First-principles data

When a vacant silicon site paired with an aluminum dopant on a silicon site in zinc blende SiC is calculated with HSE06 (remark: Al_Si–v_Si(0) can rearrange into a lower defect; Al_Si–v_Si can rearrange into a lower defect), the net spin magnetic moment m_s at defect charge 0 is 1 μ_B.

When an interstitial hydrogen atom paired with a vacant zinc site in zinc blende ZnS is calculated with HSE06 (remark: the host may rearrange around v_Zn–H_i(+1)), the net spin magnetic moment m_s at defect charge +1 is 0 μ_B.